compound, symmetry, system, method, remark, result
orthorhombic silicon phosphide, -, "Ge incorporated on the P sublattice (GeP), crystallographic site 4a located at 0, 0.0, 0.64", r2SCAN+rVV10 with HSE06 band edges, -, free-to-bound emission linewidth at 300 K (electron capture in charge state 0) 0.30 eV
monoclinic S4 Ti1 Zr1, #12, "S-site vacancy (VS), atomic position 4i: 0.12, 0, 0.77", r2SCAN+rVV10 with HSE06 band edges, further charges may be stable, emission linewidth at 300 K for hole capture by the +1 charge state 0.29 eV
beta-silicon carbide, -, vanadium incorporated on the Si sublattice, r2SCAN with HSE06 band edges, further charges may be stable, emission linewidth at 300 K for hole capture by the 0 charge state 0.39 eV
orthorhombic Cu2 Mg1 Se4 Si1, #31, Al incorporated on the Mg sublattice (AlMg), DD-RSH-CAM, -, emission linewidth at 300 K for hole capture by the 0 charge state 0.32 eV
tetragonal calcium selenate (CaSeO4), #88, Li interstitial (Li(i)), r2SCAN with HSE06 band edges, further charges may be stable, emission linewidth at 300 K for hole capture by the 0 charge state 0.91 eV
monoclinic La2 O6 Pd1 Zn1, #14, "F incorporated on the O sublattice (FO), 4e site (0.34, 0.21, 0.05)", r2SCAN with HSE06 band edges, -, emission linewidth at 300 K for hole capture by the 0 charge state 0.50 eV
orthorhombic hafnium dioxide (HfO2), #29, vanadium incorporated on the Hf sublattice, DD-RSH-CAM, -, free-to-bound emission linewidth at 300 K (electron capture in charge state 0) 0.81 eV
CNAS (Ca3Al3NbSi2O14), -, "N incorporated on the O sublattice (NO), Wyckoff site 6g, x = 0.09, y = 0.23, z = 0.76", r2SCAN with HSE06 band edges, -, free-to-bound emission linewidth at 300 K (electron capture in charge state 0) 0.82 eV